First-principles data

Task: estimate the r²SCAN result for Pb4CdSe2Te3 in R3m.
Answer: lowest Γ-point phonon frequency excluding acoustic modes (imaginary reported as negative) 27.97 1/cm

Q: What does r2SCAN+U give for rubidium cobalt vanadium fluoride (RbCoVF6) in C2/c?
A: The rubidium electric field gradient (Vzz) is -0.88 ×10²¹ V/m², the rubidium electric field gradient (EFG) asymmetry parameter is 0.19, the magnitude of CQ(Rb) is 2.83 MHz, the highest nuclear quadrupole resonance frequency of rubidium is 1.42 MHz, the cobalt electric field gradient (Vzz) is 9.41 ×10²¹ V/m² and the cobalt electric field gradient (EFG) asymmetry parameter is 0.48.

Q: What does r²SCAN give for Mg2SnBi4 intermetallic in R3m?
A: The enthalpy of formation is -0.06 eV/atom.

Task: estimate the HSE06 result for niobium hydride (Nb2H) in C2/m.
Answer: lowest Γ-point phonon frequency excluding acoustic modes (imaginary reported as negative) -445.3 1/cm